First-principles data

Crystal; Space group; System; Theory; Remark; Result
rhombohedral CsClF6; R-3, no. 148; -; DFT-HSE06; -; "unit-cell edge length a 8.027 Å; cell length c 8.056 Å"
tetragonal Y2Cu2O2SeS; P4mm, no. 99; electrons; HSE06 + spin-orbit coupling; -; "(PF/τ)_max (300 K) 2.4 ×10¹⁰ W/(m K² s); (PF/τ)_max (600 K) 9.9 ×10¹⁰ W/(m K² s); (PF/τ)_max (900 K) 26 ×10¹⁰ W/(m K² s)"
tetragonal Zr2GaSb3; P-4m2, no. 115; -; DFT-r2SCAN; -; DOS at EF 0.32 per eV per atom
tetragonal Cs2PtF5; P4/mmm, no. 123; -; r²SCAN shifted to the HSE06 gap; -; "ordinary index no at 589 nm (E ⊥ c) 1.56; index of refraction for c-polarized light (589 nm) 3.35"
tetragonal Nb2MoCo; P4/mmm, no. 123; -; SevenNet-l3i5 (machine-learned potential); -; "elastic stiffness c44 24.28 GPa; VRH Poisson's ratio 0.444; polycrystalline longitudinal sound velocity 5.184 km s⁻¹; shear sound speed (polycrystalline) 1.649 km s⁻¹; Debye temperature from elastic constants 221.6 K"
trigonal LaHgO6I; P312, no. 149; -; DFT-HSE06; -; computed VBM–CBM gap 3.28 eV
orthorhombic ScNbO4; Cmc21, no. 36; -; DFT-HSE06; without LO-TO splitting; highest optical phonon frequency at Γ 979 cm-1
orthorhombic Sr2Ga2Te5; Pbca, no. 61; -; DFT-r2SCAN; -; "ρ 5.22 g/cm^3; signed distance to the hull of all other phases (positive above) 31 meV atom⁻¹; atomisation energy per atom 3.41 eV atom⁻¹"
tetragonal Cd4SeS3; I-42m, no. 121; temperature: 300, grain: 50; DFT-r2SCAN; -; "r2SCAN BTE lattice thermal conductivity along c at 300 K 8.58 W m⁻¹ K⁻¹; κL/κL,bulk for a grain size of 50 nm (r2SCAN, 300 K) 30 %"
rhombohedral CuTaF6; R-3, no. 148; -; DFT-r2SCAN; -; "zz component of the Cu electric-field-gradient tensor in its principal axis system -0.23 ×10²¹ V/m²; asymmetry parameter η of the Cu EFG tensor 0.00; Cu quadrupolar coupling constant CQ (absolute value) 1.24 MHz; highest Cu NQR frequency 0.618 MHz; zz component of the Ta electric-field-gradient tensor in its principal axis system -1.04 ×10²¹ V/m²; asymmetry parameter η of the Ta EFG tensor 0.00"
tetragonal Ag2NiAl3; P4/mmm, no. 123; -; optB88-vdW; -; lowest zone-centre optic mode frequency (negative when imaginary) 51.45 cm-1
tetragonal Ga2S2Te; I41md, no. 109; -; r²SCAN+D3(BJ)-ATM; doubtful: it includes the strain energy of another functional's geometry; formation energy per atom -0.74 eV atom⁻¹
triclinic C4H8ClN5; P-1, no. 2; -; r²SCAN+rVV10 shifted to the HSE06 gap; -; "index of refraction at 589 nm along a principal axis tilted 53° from a 1.53; principal refractive index at 589 nm (axis inclined 32° to c) 1.80; index of refraction at 589 nm along a principal axis tilted 43° from a 1.95"
tetragonal Gd2BiO2; I4/mmm, no. 139; under uniaxial strain of +1% in the [001] direction, other dimensions fixed; MACE-MPA-0 (machine-learned potential); -; lowest zone-centre optic mode frequency (negative when imaginary) 46.04 cm-1
tetragonal Tl2AgPSe4; I-4, no. 82; -; r²SCAN+rVV10 shifted to the HSE06 gap; -; "computed offset of the absorption onset above the band gap 0.03 eV; direct absorption edge (α = 10 μm⁻¹) 2.30 eV; direct-transition absorption coefficient α(589 nm) 5.2 per μm; limiting efficiency of a 0.5-micrometre-thick solar cell based on the direct absorption spectrum 26.4 %"
trigonal Cs3AcV2S8; P-3m1, no. 164; -; r²SCAN+rVV10; -; "E_hull 74 meV atom⁻¹; atomisation energy per atom 4.36 eV atom⁻¹; ρ 3.58 g/cm^3; formation energy with SOC -1.457 eV atom⁻¹"